Ba3Fe2TiO8 [Ama2] was studied in PBE+U, where its net moment equals 0.00 μB/formula unit.
Within r2SCANh, Li4MgSeO6 [C2] is found to have a net magnetic moment of 0.00 μB per formula unit.
Ba3H4S5 [P-3m1, #164] was studied in HSE06+D3, where its magnetic moment per formula unit equals 0.00 μB.
Within DFT-r2SCAN, Dy3HfN4 [Cmmm] (remark: 4f moments left out) is found to have a magnetic moment of 0.00 μB/formula unit.
HfCrPd6 [P4/mmm, #123] was studied in r2SCAN-L (remark: another spin order may be lower), where its magnetic moment equals 3.23 μB/formula unit.
BaSnGe3O9 [P-6c2, #188] was studied in r2SCANh, where its total spin moment equals 0.00 μB/formula unit.
Within DFT-r2SCAN, BiAlCl6 [R3, #146] is found to have a total magnetization of 0.00 μB per formula unit.
Rb4Pb4Sn5 [I4mm, #107] was studied in DFT-r2SCAN, where its total magnetization per formula unit equals 0.00 Bohr magnetons.